Compound; Space group; Functional; Result
LiYMo2O8; I-4; r2SCAN with independent particles and HSE06's gap, at 589 nm; "double refraction at 589 nm (if that is longer than the direct-gap wavelength) 0.078; refractive index at 589 nm (for photon energies below the direct gap) 2.15"
LaAu2Zn4; P42/mnm; r2SCAN meta-GGA; "magnitude of the Zn quadrupole coupling constant 10.2 MHz; highest Zn NQR frequency 3.04 MHz"
hexagonal Hf3 Zr4; P6_3/m, No. 176; r2SCAN meta-GGA; "absorption cross section per particle volume (C_abs/V) for a small sphere immersed in water, 400 to 700 nm 11 μm²/μm³; absorption cross section per particle volume (C_abs/V) for a small sphere immersed in water, 700 to 1350 nm 4.0 μm²/μm³"
cubic Al1 Co4 Zr1; F-43m, No. 216; r2SCAN meta-GGA; "spectral position of the reflectivity minimum 460 nm; reflectance at the dip 52 %"